K2CeCuCl8 [P-1]; r2SCAN+rVV10; hull distance 45 meV per atom; cohesive energy E_c 3.65 eV per atom; density 2.79 g/cc
monoclinic C₉H₁₅NO₇ [P2₁]; r2SCAN+rVV10; hull distance 324 meV per atom; cohesive energy E_c 4.44 eV per atom; density 1.55 g/cc
BaCdP4O12 [P21/c]; r2SCAN meta-GGA; hull distance 0.0 meV per atom; cohesive energy E_c 5.28 eV per atom; density 3.73 g/cc
rhombohedral Ca₃Y₃AgS₈ [R-3m]; r2SCAN meta-GGA; hull distance 98 meV per atom; cohesive energy E_c 5.12 eV per atom; density 3.56 g/cc
cubic YNiSb [F-43m]; r2SCAN meta-GGA; hull distance 0.0 meV per atom; cohesive energy E_c 4.76 eV per atom; density 7.05 g/cc; spin-orbit-corrected formation energy per atom -0.988 eV per atom
orthorhombic KPbCr₂F₉ [Pnma]; r2SCAN+U; hull distance 0.0 meV per atom; density 4.68 g/cc; spin-orbit-corrected formation energy per atom -2.963 eV per atom
orthorhombic VS [Cmcm]; r2SCAN meta-GGA; hull distance 0.0 meV per atom; cohesive energy E_c 5.13 eV per atom; density 4.40 g/cc; vs experiment: VS (phase not stated): density = 4.89 g/cm³
orthorhombic Ba₃Ni [Cmcm]; r2SCAN+rVV10; hull distance 106 meV per atom; cohesive energy E_c 2.79 eV per atom; density 4.54 g/cc
hexagonal Ba₂RhNbO₆ [P6₃/mmc]; r2SCAN meta-GGA; hull distance 0.0 meV per atom; cohesive energy E_c 5.99 eV per atom; density 6.84 g/cc
tetragonal Cu₂InGaSe₄ [I-4]; r2SCAN meta-GGA; hull distance 4 meV per atom; cohesive energy E_c 3.46 eV per atom; density 5.62 g/cc
monoclinic Sr₂CuTaO₆ [C2/m]; r2SCAN meta-GGA; hull distance 63 meV per atom; cohesive energy E_c 5.85 eV per atom; density 6.72 g/cc; spin-orbit-corrected formation energy per atom -2.601 eV per atom
rhombohedral Ra₃Sc₄O₉ [R-3m]; r2SCAN meta-GGA; hull distance 0.0 meV per atom; cohesive energy E_c 6.32 eV per atom; density 7.00 g/cc; spin-orbit-corrected formation energy per atom -3.444 eV per atom
trigonal RbTlCr₂O₈ [P-3]; r2SCAN meta-GGA; hull distance 1 meV per atom; cohesive energy E_c 4.40 eV per atom; density 4.39 g/cc; spin-orbit-corrected formation energy per atom -1.679 eV per atom
monoclinic Ca₇Ge₂NbN₉ [P2₁/m]; r2SCAN meta-GGA; hull distance 0.0 meV per atom; cohesive energy E_c 4.88 eV per atom; density 3.87 g/cc
trigonal CsNpPuCl₆ [P-31c]; r2SCAN+U; hull distance 44 meV per atom; density 3.88 g/cc
orthorhombic Ge₂Ta₂O₇ [Cmc2₁]; r2SCAN meta-GGA; hull distance 160 meV per atom; cohesive energy E_c 6.26 eV per atom; density 7.08 g/cc; spin-orbit-corrected formation energy per atom -2.298 eV per atom
monoclinic CsMnS₂ [C2/c]; r2SCAN+rVV10; hull distance 39 meV per atom; cohesive energy E_c 3.79 eV per atom; density 3.48 g/cc
monoclinic C₉H₈N₂O [P2₁]; r2SCAN+rVV10; hull distance 211 meV per atom; cohesive energy E_c 5.12 eV per atom; density 1.52 g/cc
cubic Cs₂NaGdAt₆ [Fm-3m]; r2SCAN+rVV10; hull distance 24 meV per atom; density 5.84 g/cc; spin-orbit-corrected formation energy per atom -1.295 eV per atom
trigonal Ac₃Mg₂TaO₉ [P-3m1]; r2SCAN meta-GGA; hull distance 0.0 meV per atom; cohesive energy E_c 6.60 eV per atom; density 8.94 g/cc; spin-orbit-corrected formation energy per atom -3.426 eV per atom
monoclinic Rb₃LaY₂S₆ [C2/m]; r2SCAN+rVV10; hull distance 7 meV per atom; cohesive energy E_c 5.00 eV per atom; density 3.77 g/cc
monoclinic Ca₂ThPuN₄ [P2/m]; r2SCAN meta-GGA; hull distance 20 meV per atom; cohesive energy E_c 5.59 eV per atom; density 7.95 g/cc; spin-orbit-corrected formation energy per atom -1.549 eV per atom
BaCu(SeO4)2 [P-1]; r2SCAN+U; hull distance 37 meV per atom; density 4.88 g/cc
monoclinic C₉H₁₅F₆N₃O₃PRe [P2₁]; r2SCAN+rVV10; hull distance 167 meV per atom; cohesive energy E_c 4.63 eV per atom; density 2.50 g/cc; spin-orbit-corrected formation energy per atom -0.831 eV per atom
trigonal Ge₂Sb₂Se₅ [P-3m1]; r2SCAN+rVV10; hull distance 41 meV per atom; cohesive energy E_c 3.25 eV per atom; density 5.81 g/cc; spin-orbit-corrected formation energy per atom -0.221 eV per atom
tetragonal Cs₂IrBr₂F₄ [I4/mmm]; r2SCAN+rVV10; hull distance 21 meV per atom; cohesive energy E_c 3.76 eV per atom; density 5.42 g/cc; spin-orbit-corrected formation energy per atom -2.036 eV per atom
triclinic C₁₇H₁₃NOS₂ [P-1]; r2SCAN+rVV10; hull distance 191 meV per atom; cohesive energy E_c 5.19 eV per atom; density 1.50 g/cc
orthorhombic Ag₃(PF₆)F₂ [C222]; r2SCAN+rVV10; hull distance 115 meV per atom; cohesive energy E_c 3.61 eV per atom; density 4.69 g/cc
tetragonal BaMoO₄ [I4₁/amd]; r2SCAN meta-GGA; hull distance 35 meV per atom; cohesive energy E_c 5.90 eV per atom; density 4.30 g/cc; vs experiment: BaMoO4 (scheelite, I41/a): density = 4.975 g/cm³
trigonal CuOsF₆ [P-31c]; r2SCAN meta-GGA; hull distance 16 meV per atom; cohesive energy E_c 4.03 eV per atom; density 6.10 g/cc; spin-orbit-corrected formation energy per atom -1.873 eV per atom
Cu2Mg2(PO4)2(OH)2·5H2O [C2/c]; r2SCAN+rVV10; hull distance 1 meV per atom; cohesive energy E_c 4.35 eV per atom; density 2.85 g/cc; vs experiment: density = 2.73 g/cm³ (nissonite)
tetragonal Ca₂Mg₂As₂O [I4/mmm]; r2SCAN meta-GGA; hull distance 12 meV per atom; cohesive energy E_c 4.06 eV per atom; density 3.69 g/cc